Computed values

crystal & space group & system & functional & remark & result \\
\hline
grumiplucite (HgBi₂S₄) & - & at 300 kelvin & r²SCAN+rVV10 & - & κ-weighted median phonon group velocity for transport along the least conductive direction 1.1 km s⁻¹; median heat-carrier lifetime in the least thermally conductive direction 22 ps \\
orthorhombic Zn₄ScSr & Pmmm & - & PET-OMat-S (machine-learned potential) & - & average volume per atom 20.7 Å^3/atom \\
tetragonal KGa₃ (110)/orthorhombic magnesium tetraboride (100) heterojunction & - & - & r²SCAN+rVV10 with HSE06 band edges & - & valence-band edge of KGa₃ above that of MgB₄ -0.71 eV; conduction-band edge of KGa₃ above that of MgB₄ -0.86 eV \\
rhombohedral Al₆C₃N₂ & R3̄m & holes in the valence band & r²SCAN with spin–orbit coupling & The undoped crystal's own electrons and holes change the coefficient by 10 μV/K or more up to 10²⁰ per cm³ at 300 K, up to 10²¹ at 600 K and up to 10²¹ at 900 K, and the second set's often at heavier doping and lower temperature too. Those values, of which some even have their sign reversed, hang on the gap, and on giving electrons and holes the same relaxation time. r2SCAN can close a real gap. HSE06 gives these bands a gap of 0.40 eV & thermopower at 900 K for a doping level of 1e+18 cm⁻³ -74 μV K⁻¹; thermopower at 900 K for a doping level of 1e+19 cm⁻³ -73 μV K⁻¹; thermopower at 900 K for a doping level of 1e+20 cm⁻³ -60 μV K⁻¹; thermopower at 900 K for a doping level of 1e+21 cm⁻³ 73 μV K⁻¹ \\
hexagonal Co₆UGe₆ & P6/mmm & - & HSE12 & - & calculated band gap Eg 0.00 eV \\
monoclinic MoWS₂Te₂ & Pm & - & r²SCAN+D3(BJ) & - & directionally averaged hole effective mass (harmonic mean) 0.885 m0; median ħω of optical transitions 3.670 eV \\
orthorhombic SnHgLa₄Ag₂ & Pmmm & Cd substituting for Ag (CdAg) (site 2 of 2), 12.5% Cd substitution & AM05 & - & density of electronic states g(E) within roughly 0.4 eV on either side of the Fermi level 0.932 states/eV per atom \\
β-molybdenum digermanide & - & - & r2SCAN & - & Mo 4d PDOS at EF (states/eV/Mo atom) 0.24; Ge 4s PDOS at EF (states/eV/Ge atom) 0.013; Ge 4p PDOS at EF (states/eV/Ge atom) 0.040 \\
WRh & Pmma & +2.4% biaxial strain in the (010) plane & HSE06 & - & density of electronic states g(E) within roughly 0.2 eV on either side of the Fermi level 0.621 states/eV per atom; average Fermi velocity 5.893 10⁵ m/s; strain energy 34.21 meV per atom; half-trace of the in-plane stress tensor (compression negative) 14.92 GPa \\
monoclinic Zn₂Ag₅Ba₅ & C2/m & - & r2SCAN & - & Ba 5d PDOS at EF (states/eV/Ba atom) 1.05; Ag 4d PDOS at EF (states/eV/Ag atom) 0.030; Zn 3d PDOS at EF (states/eV/Zn atom) 0.005 \\
trigonal OsAgNaCl₆ & P3̄1c & - & r2SCAN & - & main component Vzz of the EFG tensor at Cl 18.5 ×10²¹ V/m²; Cl quadrupolar coupling constant CQ (absolute value) 36.5 MHz; highest NQR transition frequency for Cl 18.5 MHz \\
tetragonal Zn₄CaTe₅ & I4̄m2 & - & PBEsol & doubtful & direction-averaged optical dielectric constant 8.017; n_avg (long-wavelength limit, mean over directions) 2.832 \\